| Formula | Space group | System | Method | Remark | Result | experiment |
|---|---|---|---|---|---|---|
| LaZr2Ga2 | I4/mmm | - | PBEsol | - | energy of formation -0.45 eV/atom | - |
| orthorhombic Ga<sub>5</sub>As<sub>3</sub>S<sub>3</sub> | Pna2<sub>1</sub>, #33 | Ge<sub>As</sub> | r2SCAN+rVV10, against HSE06's band edges | - | dopant acceptor level above the valence-band top 0.45 eV; defect's deepest level, from the nearer band edge 0.45 eV | - |
| HgAs2 | P-3m1 | - | r2SCAN+SOC | The undoped crystal's own electrons and holes change the coefficient by 10 μV/K or more up to 10¹⁸ per cm³ at 300 K, up to 10¹⁹ at 600 K and up to 10²⁰ at 900 K, and the second set's often at heavier doping and lower temperature too. Those values, of which some even have their sign reversed, hang on the gap, and on giving electrons and holes the same relaxation time. r2SCAN usually makes a gap too narrow. HSE06 gives these bands a gap of 0.26 eV | undoped conductivity over relaxation time (a, 300 K) 0.092 ×10¹⁸ per Ω m s; undoped conductivity over relaxation time (a, 600 K) 1.4 ×10¹⁸ per Ω m s; undoped conductivity over relaxation time (a, 900 K) 4.4 ×10¹⁸ per Ω m s; undoped conductivity over relaxation time (c, 300 K) 0.20 ×10¹⁸ per Ω m s; undoped conductivity over relaxation time (c, 600 K) 2.9 ×10¹⁸ per Ω m s; undoped conductivity over relaxation time (c, 900 K) 8.9 ×10¹⁸ per Ω m s | - |
| ZrFeSi<sub>0.5</sub>P<sub>0.5</sub> | Pnma, #62 | random solid solution | r2SCAN | - | mean nearest neighbour distances (Zr–Si) 2.72 Å; mean nearest neighbour distances (Zr–P) 2.69 Å; mean nearest neighbour distances (Fe–Si) 2.45 Å; mean nearest neighbour distances (Fe–P) 2.43 Å | - |
| CrFeNi | I4mm | - | r2SCAN | - | interband ε2 (0.5 eV) 25; interband ε2 (0.75 eV) 18; interband ε2 (1 eV) 43; interband ε2 (1.25 eV) 47; interband ε2 (1.5 eV) 56; interband ε2 (2 eV) 30 | - |
| hexagonal HfTiBiAs | P-6m2, #187 | - | r2SCAN | - | colour CIELAB (L*) 74; colour CIELAB (a*) 2; colour CIELAB (b*) -5; colour CIELAB (C*) 5 | - |
| MoFeCoPb | F-43m | on the lattice of CrFeCoPb | r2SCAN | - | net moment 0.75 μB/atom | - |
| monoclinic Mn<sub>2</sub>Ge<sub>3</sub>O<sub>8</sub> | C2/m, #12 | at T = 600 K | r2SCAN+U | - | lattice thermal conductivity 5.3 W/(m K); isotopically pure lattice thermal conductivity 5.4 W/(m K); lattice thermal conductivity in 100 nm grains 4.1 W/(m K); lattice thermal diffusivity 1.5 mm²/s; isochoric heat capacity 3.53 MJ/(m³ K); heat capacity weighted anharmonic linewidth percent of frequency 3.8 | - |
| cubic TaAgCu<sub>4</sub> | F-43m, #216 | - | r2SCAN-L | - | energy of formation 0.13 eV/atom | - |
| orthorhombic Y<sub>2</sub>Pd<sub>3</sub>Ge<sub>4</sub> | Cmce, #64 | - | r2SCAN | - | reflectance (450 nm) 49 %; reflectance (550 nm) 55 %; reflectance (633 nm) 59 %; reflectance (650 nm) 59 % | - |
| AlTaO<sub>4</sub> (010) grown on K<sub>2</sub>O (110) | - | - | r2SCAN+rVV10 with HSE06 band edges | - | valence offset (film less substrate) -0.49 eV; conduction offset (film less substrate) 1.28 eV | - |
| hexagonal ZnWN<sub>2</sub> | P6<sub>3</sub>mc, #186 | - | HSE06 | - | computed least direct gap 1.97 eV; density 11.03 g/cm³; energy above competing phases 15 meV/atom | - |
| hexagonal AgCoO<sub>2</sub> | P6<sub>3</sub>/mmc, #194 | Sr<sub>Ag</sub>, lattice site 2a (0 0 0), growth environment most favourable for its incorporation | r2SCAN with HSE06 band edges | further charges may be stable | formation energy with Fermi level at valence band top (charge +1) 2.05 eV | - |
| alpha-MnMoO4-type CrVO<sub>4</sub> | - | - | r2SCAN+U | - | Neel temperature 33 K; mean field temperature 44 K; Curie Weiss temperature 20 K; magnon bandwidth 11 meV; fastest magnon speed 1.8 km/s; slowest magnon speed 1.4 km/s | CrVO4 (CrVO4 type, Cmcm): Néel temperature = 50 K (approximate) |
| tetragonal V<sub>3</sub>B<sub>2</sub> | P4/mbm, #127 | - | r2SCAN | - | mean linear thermal expansion (1000 K) 7.3 ppm/K; mean linear thermal expansion (1300 K) 7.5 ppm/K | - |
| orthorhombic inverse perovskite Ca<sub>3</sub>GeO | Pnma, #62 | at T = 300 K | r2SCAN | - | lattice thermal conductivity 2.8 W/(m K); isotopically pure lattice thermal conductivity 2.9 W/(m K); lattice thermal conductivity in 100 nm grains 2.6 W/(m K); lattice thermal diffusivity 1.5 mm²/s; isochoric heat capacity 1.81 MJ/(m³ K); heat capacity weighted anharmonic linewidth percent of frequency 2.4 | - |
| trigonal AgPt<sub>2</sub>Se<sub>3</sub> | P-3m1, #164 | free carriers (electrons) | HSE06+SOC | - | Seebeck coefficient at 900 K (doping 1e+18 per cm³) -315 μV/K; Seebeck coefficient at 900 K (doping 1e+19 per cm³) -360 μV/K; Seebeck coefficient at 900 K (doping 1e+20 per cm³) -260 μV/K; Seebeck coefficient at 900 K (doping 1e+21 per cm³) -94 μV/K | - |
| rhombohedral LaBiAl<sub>2</sub>O<sub>6</sub> | R3, #146 | - | r2SCAN | - | density 7.55 g/cm³; energy above competing phases 34 meV/atom; cohesive energy 5.98 eV/atom | - |
| orthorhombic ZrGeTe<sub>4</sub> | Cmc2<sub>1</sub>, #36 | - | r2SCAN+rVV10 | - | elastic constant (C11) 89.6 GPa; elastic constant (C12) 14.2 GPa; elastic constant (C13) 13.9 GPa; elastic constant (C22) 31.1 GPa; elastic constant (C23) 14.9 GPa; elastic constant (C33) 73.7 GPa | - |
| amorphous Mo58N33Ti9 | - | - | r2SCAN | a learned potential made the glass; some cells are partly ordered | harmonic heat capacity (100 K) 0.158 J/(g K); harmonic heat capacity (150 K) 0.224 J/(g K); harmonic heat capacity (200 K) 0.268 J/(g K); harmonic heat capacity (250 K) 0.298 J/(g K); harmonic heat capacity (300 K) 0.319 J/(g K); harmonic heat capacity (400 K) 0.344 J/(g K) | - |
| tetragonal La<sub>3</sub>Ta<sub>2</sub>N<sub>5</sub>Se<sub>2</sub> | I4/mmm, #139 | - | r2SCAN+SOC | The undoped crystal's own electrons and holes change the coefficient by 10 μV/K or more up to 10¹⁹ per cm³ at 600 K and up to 10²⁰ at 900 K, and the second set's often at heavier doping and lower temperature too. Those values, of which some even have their sign reversed, hang on the gap, and on giving electrons and holes the same relaxation time. r2SCAN usually makes a gap too narrow. HSE06 gives these bands a gap of 0.72 eV | undoped Seebeck coefficient (300 K) -211 μV/K; undoped Seebeck coefficient (600 K) -142 μV/K; undoped Seebeck coefficient (900 K) -98 μV/K | - |
| BaMg5Au3 | Cmcm | - | r2SCAN | - | colour CIELAB (L*) 86; colour CIELAB (a*) 2; colour CIELAB (b*) 2; colour CIELAB (C*) 3 | - |
| monoclinic BaZnGaF<sub>7</sub> | P2<sub>1</sub>/c, #14 | - | r2SCAN | - | elastic constant (C46) 9.6 GPa | - |
| YVO2(SeO3)2 | Aem2 | holes | r2SCAN+SOC | - | Seebeck coefficient at 300 K (doping 1e+18 per cm³) 596 μV/K; Seebeck coefficient at 300 K (doping 1e+19 per cm³) 398 μV/K; Seebeck coefficient at 300 K (doping 1e+20 per cm³) 200 μV/K; Seebeck coefficient at 300 K (doping 1e+21 per cm³) 38 μV/K | - |
| orthorhombic Re<sub>13</sub>Fe<sub>3</sub> | Amm2, #38 | - | PBEsol | doubtful | net moment 0.18 μB/atom | - |
| cubic CeNiPb | F-43m, #216 | - | r2SCAN | - | density 9.73 g/cm³; energy above competing phases 3 meV/atom; cohesive energy 4.32 eV/atom | - |
| C8H10N4Se2 | C2/c | - | r2SCAN+rVV10 | - | shear modulus 7.3 GPa; Young's modulus 18.6 GPa; Poisson ratio 0.27; density 2.10 g/cm³; hydrostatic bulk modulus 12.8 GPa; universal anisotropy index 1.4 | - |
| orthorhombic SrAg<sub>10</sub>Al<sub>2</sub> | Fmmm, #69 | - | r2SCAN | - | elastic constant (C11) 139 GPa; elastic constant (C12) 60.2 GPa; elastic constant (C13) 57.7 GPa; elastic constant (C22) 124 GPa; elastic constant (C23) 80.7 GPa; elastic constant (C33) 107 GPa | - |
| Ca2LaMg9 | R-3m | - | r2SCAN | - | field gradient Vzz (Ca) -0.26 ×10²¹ V/m²; field gradient's asymmetry (Ca) 0.00; quadrupole coupling size (Ca) 0.257 MHz; highest NQR line (Ca) 0.055 MHz; field gradient Vzz (La) -1.53 ×10²¹ V/m²; field gradient's asymmetry (La) 0.00 | - |
| orthorhombic Sn<sub>2</sub>Hg<sub>2</sub>SeTe<sub>3</sub> | Cmmm, #65 | - | PBEsol | - | density of states within about 0.2 eV of the Fermi level 0.351 states/eV per atom | - |
| rhombohedral KCu<sub>4</sub>Sb<sub>2</sub> | R-3m, #166 | - | r2SCAN | - | energy of formation -0.17 eV/atom | - |
| AgNi(SO4)2 | P-1 | - | r2SCAN+U | - | energy above hull 44 meV/atom; density 3.97 g/cm³ | - |